First-principles data

Crystal, Symmetry, System, Theory, Lattice thermal conductivity [W m-1 K-1], Lattice contribution to thermal conductivity in the isotopically pure limit [W m-1 K-1], Lattice thermal conductivity at a crystallite size of 100 nm [W m-1 K-1], Lattice component of thermal diffusivity [mm²/s], Volumetric specific heat at constant volume [MJ/(m³ K)], Heat-capacity-weighted mean anharmonic linewidth relative to frequency (%)
Cs2Ni3S4, P63/mmc, at 300 K, r²SCAN+rVV10, 3.2, 3.3, 2.5, 2.1, 1.55, 1.2
La13Gd3O24, C2, evaluated at temperature T = 300 K, r2SCAN, 6.0, 6.0, 3.4, 3.0, 2.00, 2.3